Calculations on conduction electrons in hexagonal Mg2Sn3O8 (P63mc, #186) with r²SCAN with spin–orbit coupling yield a S at carrier concentration 1e+18 cm⁻³ and T = 300 K of -342 uV/K, a S at carrier concentration 1e+19 cm⁻³ and T = 300 K of -159 uV/K and a S at carrier concentration 1e+20 cm⁻³ and T = 300 K of -43 uV/K.
With r²SCAN with spin–orbit coupling, we obtain for conduction electrons in monoclinic Ge2OF2 (C2/m, #12) a S at carrier concentration 1e+18 cm⁻³ and T = 300 K of -630 uV/K, a S at carrier concentration 1e+19 cm⁻³ and T = 300 K of -433 uV/K, a S at carrier concentration 1e+20 cm⁻³ and T = 300 K of -243 uV/K and a S at carrier concentration 1e+21 cm⁻³ and T = 300 K of -98 uV/K.
With HSE06 with spin–orbit coupling, we obtain for holes in hexagonal Sr3GaN3 (P63/m, #176) a S at carrier concentration 1e+18 cm⁻³ and T = 300 K of 686 uV/K, a S at carrier concentration 1e+19 cm⁻³ and T = 300 K of 488 uV/K, a S at carrier concentration 1e+20 cm⁻³ and T = 300 K of 292 uV/K and a S at carrier concentration 1e+21 cm⁻³ and T = 300 K of 116 uV/K.
Calculations on holes in Ba2InO3F (P4/nmm) with HSE06 with spin–orbit coupling yield a S at carrier concentration 1e+18 cm⁻³ and T = 300 K of 552 uV/K, a S at carrier concentration 1e+19 cm⁻³ and T = 300 K of 354 uV/K, a S at carrier concentration 1e+20 cm⁻³ and T = 300 K of 156 uV/K and a S at carrier concentration 1e+21 cm⁻³ and T = 300 K of 24 uV/K.
With r²SCAN with spin–orbit coupling, we obtain for holes in triclinic Na3BiO(OH)4·2H2O (P-1, #2) (remark: The holes are so heavy that they may hop rather than move in bands, which the calculation assumes) a S at carrier concentration 1e+18 cm⁻³ and T = 300 K of 768 uV/K, a S at carrier concentration 1e+19 cm⁻³ and T = 300 K of 570 uV/K, a S at carrier concentration 1e+20 cm⁻³ and T = 300 K of 371 uV/K and a S at carrier concentration 1e+21 cm⁻³ and T = 300 K of 173 uV/K.
Calculations on conduction electrons in orthorhombic Sr2CaO3 (Fddd, #70) with HSE06 with spin–orbit coupling yield a S at carrier concentration 1e+18 cm⁻³ and T = 300 K of -519 uV/K, a S at carrier concentration 1e+19 cm⁻³ and T = 300 K of -322 uV/K, a S at carrier concentration 1e+20 cm⁻³ and T = 300 K of -143 uV/K and a S at carrier concentration 1e+21 cm⁻³ and T = 300 K of -35 uV/K.
Calculations on holes in TlC6OF5 (P-1) with r²SCAN with spin–orbit coupling (remark: The holes are so heavy that they may hop rather than move in bands, which the calculation assumes) yield a S at carrier concentration 1e+18 cm⁻³ and T = 300 K of 672 uV/K, a S at carrier concentration 1e+19 cm⁻³ and T = 300 K of 474 uV/K, a S at carrier concentration 1e+20 cm⁻³ and T = 300 K of 279 uV/K and a S at carrier concentration 1e+21 cm⁻³ and T = 300 K of 103 uV/K.
With r²SCAN with spin–orbit coupling, we obtain for holes in trigonal Zn5Se4S (P3m1, #156) a S at carrier concentration 1e+18 cm⁻³ and T = 300 K of 387 uV/K, a S at carrier concentration 1e+19 cm⁻³ and T = 300 K of 200 uV/K, a S at carrier concentration 1e+20 cm⁻³ and T = 300 K of 103 uV/K and a S at carrier concentration 1e+21 cm⁻³ and T = 300 K of 39 uV/K.
Calculations on conduction electrons in trigonal W3MoTe6Se2 (P3m1, #156) with r²SCAN with spin–orbit coupling (remark: The undoped crystal's own electrons and holes change the coefficient by 10 μV/K or more up to 10¹⁸ per cm³ at 300 K, up to 10¹⁹ at 600 K and up to 10²⁰ at 900 K, and the second set's often at heavier doping and lower temperature too. Those values hang on the gap, and on giving electrons and holes the same relaxation time. r2SCAN usually makes a gap too narrow. HSE06 gives these bands a gap of 0.30 eV) yield a S at carrier concentration 1e+18 cm⁻³ and T = 300 K of -169 uV/K, a S at carrier concentration 1e+19 cm⁻³ and T = 300 K of -235 uV/K and a S at carrier concentration 1e+20 cm⁻³ and T = 300 K of -64 uV/K.
With HSE06 with spin–orbit coupling, we obtain for conduction electrons in orthorhombic lithium zinc germanate (Pmn21, #31) a S at carrier concentration 1e+18 cm⁻³ and T = 300 K of -377 uV/K, a S at carrier concentration 1e+19 cm⁻³ and T = 300 K of -189 uV/K and a S at carrier concentration 1e+20 cm⁻³ and T = 300 K of -56 uV/K.
Calculations on holes in rhombohedral KPrTe2 (R-3m, #166) with HSE06 hybrid DFT yield a S at carrier concentration 1e+18 cm⁻³ and T = 300 K of 496 uV/K, a S at carrier concentration 1e+19 cm⁻³ and T = 300 K of 301 uV/K, a S at carrier concentration 1e+20 cm⁻³ and T = 300 K of 130 uV/K and a S at carrier concentration 1e+21 cm⁻³ and T = 300 K of 35 uV/K.
With HSE06 with spin–orbit coupling, we obtain for holes in orthorhombic HfPdSi (Pnma, #62) a S at carrier concentration 1e+18 cm⁻³ and T = 300 K of 3 uV/K, a S at carrier concentration 1e+19 cm⁻³ and T = 300 K of 4 uV/K, a S at carrier concentration 1e+20 cm⁻³ and T = 300 K of 16 uV/K and a S at carrier concentration 1e+21 cm⁻³ and T = 300 K of 41 uV/K.
With HSE06 with spin–orbit coupling, we obtain for conduction electrons in rhombohedral Cu3VSeS3 (R3m, #160) a S at carrier concentration 1e+18 cm⁻³ and T = 300 K of -677 uV/K, a S at carrier concentration 1e+19 cm⁻³ and T = 300 K of -479 uV/K, a S at carrier concentration 1e+20 cm⁻³ and T = 300 K of -286 uV/K and a S at carrier concentration 1e+21 cm⁻³ and T = 300 K of -122 uV/K.
Calculations on conduction electrons in monoclinic Sn5Se7 (C2/m, #12) with HSE06 with spin–orbit coupling yield a S at carrier concentration 1e+20 cm⁻³ and T = 300 K of -11 uV/K and a S at carrier concentration 1e+21 cm⁻³ and T = 300 K of -25 uV/K.
With r²SCAN with spin–orbit coupling, we obtain for holes in monoclinic Y2Mo4O15 (P21/c, #14) (remark: The holes are so heavy that they may hop rather than move in bands, which the calculation assumes) a S at carrier concentration 1e+18 cm⁻³ and T = 300 K of 742 uV/K, a S at carrier concentration 1e+19 cm⁻³ and T = 300 K of 544 uV/K, a S at carrier concentration 1e+20 cm⁻³ and T = 300 K of 346 uV/K and a S at carrier concentration 1e+21 cm⁻³ and T = 300 K of 148 uV/K.
Calculations on holes in Bi4Te3S3 (R3m) with HSE06 with spin–orbit coupling yield a S at carrier concentration 1e+18 cm⁻³ and T = 300 K of 43 uV/K, a S at carrier concentration 1e+19 cm⁻³ and T = 300 K of 144 uV/K and a S at carrier concentration 1e+20 cm⁻³ and T = 300 K of 57 uV/K.
Calculations on conduction electrons in orthorhombic palladium phosphide sulfide (Pbcn, #60) with HSE06 with spin–orbit coupling yield a S at carrier concentration 1e+18 cm⁻³ and T = 300 K of -609 uV/K, a S at carrier concentration 1e+19 cm⁻³ and T = 300 K of -411 uV/K, a S at carrier concentration 1e+20 cm⁻³ and T = 300 K of -218 uV/K and a S at carrier concentration 1e+21 cm⁻³ and T = 300 K of -51 uV/K.
Calculations on conduction electrons in rhombohedral Mg4SnGe (R-3m, #166) with HSE06 with spin–orbit coupling yield a S at carrier concentration 1e+18 cm⁻³ and T = 300 K of -260 uV/K, a S at carrier concentration 1e+19 cm⁻³ and T = 300 K of -244 uV/K, a S at carrier concentration 1e+20 cm⁻³ and T = 300 K of -106 uV/K and a S at carrier concentration 1e+21 cm⁻³ and T = 300 K of -42 uV/K.
Calculations on holes in costibite (cobalt antimony sulfide) with HSE06 with spin–orbit coupling yield a S at carrier concentration 1e+18 cm⁻³ and T = 300 K of 458 uV/K, a S at carrier concentration 1e+19 cm⁻³ and T = 300 K of 266 uV/K, a S at carrier concentration 1e+20 cm⁻³ and T = 300 K of 106 uV/K and a S at carrier concentration 1e+21 cm⁻³ and T = 300 K of 25 uV/K.
Calculations on electrons in Ca2Nb2O7 (C2/m) with r²SCAN with spin–orbit coupling yield a S at carrier concentration 1e+18 cm⁻³ and T = 300 K of -739 uV/K, a S at carrier concentration 1e+19 cm⁻³ and T = 300 K of -541 uV/K, a S at carrier concentration 1e+20 cm⁻³ and T = 300 K of -342 uV/K and a S at carrier concentration 1e+21 cm⁻³ and T = 300 K of -144 uV/K.
With r²SCAN with spin–orbit coupling, we obtain for conduction electrons in rhombohedral CdSnAsP (R3m, #160) (remark: The undoped crystal's own electrons and holes change the coefficient by 10 μV/K or more up to 10¹⁹ per cm³ at 300 K, up to 10²⁰ at 600 K and up to 10²⁰ at 900 K, and the second set's often at heavier doping and lower temperature too. Those values hang on the overlap, and on giving electrons and holes the same relaxation time. r2SCAN can close a real gap. HSE06 gives these bands a gap of 0.05 eV) a S at carrier concentration 1e+18 cm⁻³ and T = 300 K of -33 uV/K, a S at carrier concentration 1e+19 cm⁻³ and T = 300 K of -52 uV/K, a S at carrier concentration 1e+20 cm⁻³ and T = 300 K of -71 uV/K and a S at carrier concentration 1e+21 cm⁻³ and T = 300 K of -26 uV/K.
Calculations on conduction electrons in monoclinic ZnGa2Se2S2 (C2, #5) with HSE06 with spin–orbit coupling yield a S at carrier concentration 1e+18 cm⁻³ and T = 300 K of -293 uV/K, a S at carrier concentration 1e+19 cm⁻³ and T = 300 K of -121 uV/K and a S at carrier concentration 1e+20 cm⁻³ and T = 300 K of -33 uV/K.
Calculations on holes in monoclinic CaHAsO4·2H2O (Cc, #9) with HSE06 with spin–orbit coupling (remark: The holes are so heavy that they may hop rather than move in bands, which the calculation assumes) yield a S at carrier concentration 1e+18 cm⁻³ and T = 300 K of 764 uV/K, a S at carrier concentration 1e+19 cm⁻³ and T = 300 K of 565 uV/K, a S at carrier concentration 1e+20 cm⁻³ and T = 300 K of 367 uV/K and a S at carrier concentration 1e+21 cm⁻³ and T = 300 K of 167 uV/K.
With r²SCAN with spin–orbit coupling, we obtain for conduction electrons in trigonal Ca3Ga3SbSi2O14 (P321, #150) a S at carrier concentration 1e+18 cm⁻³ and T = 300 K of -394 uV/K, a S at carrier concentration 1e+19 cm⁻³ and T = 300 K of -204 uV/K and a S at carrier concentration 1e+20 cm⁻³ and T = 300 K of -64 uV/K.